{"formula": "Mg₂P₂Se₆", "sg": "C2/m, No. 12", "xc": "r2SCAN+rVV10", "energy above the ground-state hull [meV per atom]": 0.0, "energy of cohesion [eV/atom]": 3.42, "crystal density [g/cm³]": 4.03}
{"formula": "TiVAg", "sg": "I4/mmm", "xc": "DFT (r2SCAN)", "lightness in the CIE L*a*b* color space": 82, "CIE a*": -2, "CIELAB b* (+ yellow, − blue)": 0.00, "metric chroma C*_ab": 2}
{"formula": "PtRb₂I₄Cl₂", "sg": "C2/m, No. 12", "xc": "hybrid DFT (HSE06)", "calculated bandgap energy [eV]": 1.27}
{"formula": "CuLi₂Cl₄", "sg": "C2/m, No. 12", "xc": "r2SCAN+U", "average atomic basin volume of lithium from Bader analysis [Å^3]": 3.7, "average atomic basin volume of copper from Bader analysis [Å^3]": 10.7, "average atomic basin volume of chlorine from Bader analysis [Å^3]": 28.9}
{"formula": "CoGdGe", "sg": "Pnma, No. 62", "xc": "DFT (r2SCAN)", "fractional change in magnetic moment per fractional change in volume": 0.46, "bulk modulus of elasticity [GPa]": 77.8}
{"formula": "CsF₂", "sg": "I4/mmm, No. 139", "case": "under +3.6% shear between [110] and [001]", "xc": "PET-OMAD-S (machine-learned potential)", "lowest zone-center optical phonon frequency (negative if imaginary) [1/cm]": 115.4}
{"formula": "ordered Hf₀.₅Zr₀.₅O₂", "sg": "Cmmm, No. 65", "case": "substitutional aluminum on the hafnium site", "xc": "r2SCAN with HSE06 band edges", "N_unpaired (q = +2)": 1, "N_unpaired (q = +1)": 0.00, "N_unpaired (q = 0)": 1, "N_unpaired (q = -1)": 0.00}
{"formula": "Rh₂NiNb", "sg": "P4/mmm, No. 123", "xc": "DFT (r2SCAN)", "average net Bader charge per Nb atom [e]": 1.45, "average net Bader charge per Ni atom [e]": -0.15, "average net Bader charge per Rh atom [e]": -0.65}
{"formula": "Hg₆MgSe₅Te₂", "sg": "R3m, No. 160", "case": "biaxial ε_∥ = -1.6%, (0001) plane", "xc": "PET-OMAD-S+D3(BJ) (machine-learned potential)", "remark": "without LO-TO splitting", "ω_max(Γ) [1/cm]": 319}
{"formula": "ordered Cd₀.₂Mg₀.₈S₀.₄Te₀.₆", "sg": "Cm, No. 8", "xc": "DFT (r2SCAN)", "avg. distance from Mg to its 4 NNs [Å]": 2.667}
{"formula": "SrCaO2", "sg": "R-3m", "case": "holes", "xc": "HSE06 with spin–orbit coupling", "highest power factor normalised by the relaxation time at 300 K [×10¹⁰ W/(m K² s)]": 24, "highest power factor normalised by the relaxation time at 600 K [×10¹⁰ W/(m K² s)]": 72, "highest power factor normalised by the relaxation time at 900 K [×10¹⁰ W/(m K² s)]": 110}
{"formula": "amorphous silicon aluminum zirconium oxynitride (Si₀.₅₈Al₀.₃Zr₀.₁₂O₁.₀₂₃N₀.₅₅₁)", "xc": "r2SCAN+rVV10", "remark": "a learned potential made the glass; this method failed its lab check; its conductivities tend to be low", "Allen-Feldman thermal conductivity at 300 K [W m-1 K-1]": 1.08, "thermal diffusivity D at T = 300 K [mm²/s]": 0.504}
{"formula": "BaPdPt2O6", "sg": "Cmmm", "case": "on the lattice of SrPdPt2O6", "xc": "PBEsol+DMFT", "largest long-lived d-shell local moment in the paramagnetic state [μ_B]": 0.023, "largest instantaneous d-shell magnetic moment [μ_B]": 0.847}
{"formula": "NiRhLaP₂", "sg": "P4/nmm, No. 129", "xc": "PET-OMat-S (machine-learned potential)", "heat of formation [eV/atom]": -1.10}
{"formula": "AuAg₄Pt", "sg": "C2/m, No. 12", "xc": "DFT (r2SCAN)", "400–700 nm absorption cross section per volume of a sphere in water in the small-particle limit [μm²/μm³]": 25, "700–1350 nm absorption cross section per volume of a sphere in water in the small-particle limit [μm²/μm³]": 4.4}
{"formula": "TiBaF₆", "sg": "R3̄m, No. 166", "case": "uniaxial strain ∥ [112̄0]: +1.2%", "xc": "hybrid DFT (HSE06)", "calculated bandgap energy [eV]": 6.72}